{"compound": "triclinic Ca₃BaSi₁₀O₆N₁₂", "space_group": "No. 1", "method": "r²SCAN", "remark": "signs depend on the cell's orientation", "Pockels tensor component r31 (electronic part) [pm/V]": 0.36, "Pockels tensor component r53 (electronic part) [pm/V]": 0.34, "Pockels tensor component r52 (electronic part) [pm/V]": 0.19, "Pockels tensor component r51 (electronic part) [pm/V]": -0.15, "Pockels tensor component r33 (electronic part) [pm/V]": -0.23, "Pockels tensor component r63 (electronic part) [pm/V]": 0.18}